Calculations on Pb2AgCuS2F2 [P-4m2] with AM05 yield a ΔHf of -1.1 eV/atom.